DFT results

With hybrid DFT (HSE06), we obtain for Mg₅Zn₃O₈ [I4/mmm, No. 139] a computed minimum vertical gap between the valence and conduction bands of 3.93 eV.